| compound | symmetry | theory | remark | logarithmic volume derivative of the magnetic moment | bulk modulus under hydrostatic loading [GPa] |
|---|---|---|---|---|---|
| V6Si5 | Ibam | DFT (r2SCAN) | - | 7.71 | 179 |
| ScCoSi | Pnma | DFT (r2SCAN) | - | 10.3 | 125 |
| La2GaSi | P2_1/m | DFT (r2SCAN) | - | 0.63 | 60.1 |
| YSc3O | P2_1/c | DFT (r2SCAN) | - | -0.69 | 67.7 |
| V2Fe3Pt4 | C2/m | DFT (r2SCAN) | - | 1.03 | 202 |
| Sc2Co5GeB2 | P4/mbm | DFT (r2SCAN) | - | 3.67 | 195 |
| Eu3InP3 | Pnma | r2SCAN+rVV10 | - | 0.01 | 48.6 |
| LaCo2Ru | R-3m | DFT (r2SCAN) | - | 1.16 | 103 |
| HfMn3 | P3m1 | DFT (r2SCAN) | - | 1.26 | 81.4 |
| La2CrRh3As4 | P-4m2 | DFT (r2SCAN) | - | 1.01 | 123 |
| Dy5Ga3 | I4/mcm | DFT (r2SCAN) | 4f moments left out | 2.98 | 61.3 |
| ScZr2Fe4Ge4 | Immm | DFT (r2SCAN) | - | 1.12 | 130 |
| Gd2Au2Sn | P4/mbm | DFT (r2SCAN) | - | 0.03 | 86.7 |
| La2CoRu2 | Immm | DFT (r2SCAN) | - | 1.03 | 94.7 |
| MnRh3 | Pm-3m | DFT (r2SCAN) | - | 0.79 | 218 |
| Ba4AgO | Cmcm | DFT (r2SCAN) | - | 5.03 | 9.8 |
| CuSF | P-1 | DFT (r2SCAN) | - | 1.43 | 67.4 |
| Ce2NiGa10 | I4/mmm | DFT (r2SCAN) | - | 0.33 | 80.6 |
| Fe13O14 | R-3 | r2SCAN+U | - | 0.10 | 173 |
| NbMnPt6 | P4/mmm | DFT (r2SCAN) | - | 0.18 | 245 |
| Sc2TaFe | Imm2 | DFT (r2SCAN) | - | 3.86 | 91.4 |
| Zn3FeCr8S16 | R3m | DFT (r2SCAN) | - | 0.40 | 94.4 |
| CaNiRhGe2 | I-4m2 | DFT (r2SCAN) | - | 6.68 | 103 |
| La3MgFe8 | R3m | DFT (r2SCAN) | - | 0.73 | 82.2 |